Calculated properties

SiTeS (space group P21/c, monoclinic) | r2SCAN and r2SCAN+rVV10 | maximum polar-mode LO frequency ω_LO: 573 cm⁻¹
γ-CuMoO4 (space group P-1) | r2SCAN and HSE06 | maximum polar-mode LO frequency ω_LO: 1009 cm⁻¹
Ba3SrY2Sb2O12 (space group R3, rhombohedral) | r²SCAN | maximum polar-mode LO frequency ω_LO: 756 cm⁻¹
In7GeIrO8 (space group F-43m, cubic) | r²SCAN | maximum polar-mode LO frequency ω_LO: 667 cm⁻¹
CuNbS3 (space group Pnma, orthorhombic) | r²SCAN | maximum polar-mode LO frequency ω_LO: 440 cm⁻¹
CsSbF6 (space group R-3) | r²SCAN | maximum polar-mode LO frequency ω_LO: 674 cm⁻¹
Ca2CrO3(PO4) (space group Cm, monoclinic) | r2SCAN+U and HSE06 | maximum polar-mode LO frequency ω_LO: 1130 cm⁻¹
ordered Cd0.5Zn0.5O (space group P-4m2, tetragonal) | r²SCAN | maximum polar-mode LO frequency ω_LO: 500 cm⁻¹
Sr2MnTiO5 (space group Ima2) | r2SCAN+U and HSE06 | maximum polar-mode LO frequency ω_LO: 674 cm⁻¹
cesium permanganate (space group Pnma, orthorhombic) | r²SCAN | maximum polar-mode LO frequency ω_LO: 1021 cm⁻¹
Janus SnSeS | r2SCAN and r2SCAN+rVV10 | maximum polar-mode LO frequency ω_LO: 329 cm⁻¹
Ba2TbNbO6 (space group I4/m) | r²SCAN | maximum polar-mode LO frequency ω_LO: 691 cm⁻¹